## Ti2W3 (R-3m)
PBEsol results
minimum optical phonon frequency ω_min at the Γ point (imaginary modes negative): 148.1 cm⁻¹

## scheelite-type NaIO4 (I41/a)
HSEsol results
ε_s: 8.3
experimental value: static permittivity = 6.3 (scheelite structure, polycrystal, 298 K)

## IrKNa2O4 (I-4, No. 82)
r2SCAN results
on-site magnetic moment m_Ir: 0.67 Bohr magnetons
on-site magnetic moment m_O: 0.21 Bohr magnetons

## C2CdPbZr4 (P-6m2, No. 187), in the unit cell of Zr4GeCdC2
PBEsol results
calculated energy band gap: 0.00 eV

## InSb2Se (C2/m, No. 12)
r2SCAN+rVV10 results
remark: has imaginary modes; without LO-TO splitting
highest-frequency Γ mode without LO–TO splitting: 202 cm⁻¹

## B6Ni20Zr3 (Fm-3m, No. 225)
r2SCAN results
F_vib(50 K): 49 meV atom⁻¹
F_vib(100 K): 47 meV atom⁻¹
F_vib(200 K): 36 meV atom⁻¹
F_vib(298 K): 15 meV atom⁻¹
F_vib(600 K): -87 meV atom⁻¹
F_vib(1000 K): -280 meV atom⁻¹

## Cu3PbPd4 (I4/mmm, No. 139), in the unit cell of Pd4Cu3Ge
r2SCAN results
⟨d_NN⟩: 2.557 Å
⟨d_NN⟩ (Pb site, 14-fold coordination): 2.808 Å

## Zr2Mn2In (Cmmm)
r2SCAN results
average Bader charge of Zr: 0.96 e
average Bader charge of Mn: -0.51 e
average Bader charge of In: -0.90 e